Computed values

At the PET-OMAD-S (machine-learned potential) level, MgHgZnTe3 (space group P3m1) shows a unit cell volume of 191.5 Å³ and a number of atoms in the cell of 6.
According to DFT (r2SCAN), TbCuOS (space group P4/nmm) has a unit cell volume (Z = 2) of 121.6 Å³.
According to DFT (PBEsol), ScCoFeGe2 (space group I-4m2) has a unit cell volume (Z = 2) of 144.6 Å³.
At the DFT (PBE) level, AgInS2 (silver indium sulfide) (space group I-4m2) shows a unit cell volume (Z = 8) of 1374 Å³.
According to GFN1-xTB (tight binding), Ga2PAs (space group Pmc2_1) has a unit cell volume of 185.5 Å³ and a number of formula units Z of 2.
According to PET-OMat-S+D3(BJ) (machine-learned potential), CaSnS3 (space group Pnma) has a unit cell volume of 439.2 Å³ and a number of formula units Z of 4.
According to r²SCAN+rVV10, Fe(CN)2 (space group P42/mnm) has a unit cell volume of 115.7 Å³ and a number of atoms in the cell of 10.
According to DFT (r2SCAN), ScAlCO (space group R-3m) has a unit cell volume (hexagonal axes, 24 atoms) of 278.9 Å³.
According to hybrid DFT (HSE06), In2GaN3 (space group P-4m2) has a unit cell volume (Z = 2) of 168.0 Å³.
According to DFT (PBEsol), PdNiGa (space group P4/nmm) has a unit cell volume of 79.10 Å³, a number of atoms in the cell of 6 and a volume per atom of 13.18 Å³.
According to SevenNet-0 (machine-learned potential), Nb3MoRu2 (space group P4/mmm) has a unit cell volume (Z = 1) of 98.98 Å³.
According to HISS, MgCdZn2Se2S2 (space group C2) has a unit cell volume of 370.9 Å³, a number of formula units Z of 2 and a volume per atom of 23.18 Å³.